Simulation summary

- La4N3F (space group No. 65): DFT (r2SCAN) interband ε2 (0.5 eV) 12, interband ε2 (0.75 eV) 15, interband ε2 (1 eV) 6.3, interband ε2 (1.25 eV) 2.8, interband ε2 (1.5 eV) 1.3, interband ε2 (2 eV) 1.3